TiInSeS [R3m] / SevenNet-0 (machine-learned potential) / volume of the conventional unit cell (hexagonal axes, 12 atoms) 269.6 Å³